Simulation summary

DFT (r2SCAN) run on MoNa2O8PYb (Ibca, No. 73) finished: density-of-states mass of conduction electrons = 27 m0, effective density of states in the conduction band at room temperature = 3.5e+21 cm⁻³, energy offset of the next same-spin conduction band = 0.00 eV, separation between the spin-up and spin-down conduction band minima = 3.14 eV, hole effective mass mp* = 40 m0, density-of-states mass md* for holes = 15 m0
DFT (PBEsol) run on AgCo2Y (P4/mmm, No. 123) finished: polycrystalline P-wave velocity = 4.817 km/s, aggregate shear-wave velocity VS = 2.543 km/s, Debye temperature from elastic wave velocities = 341.1 K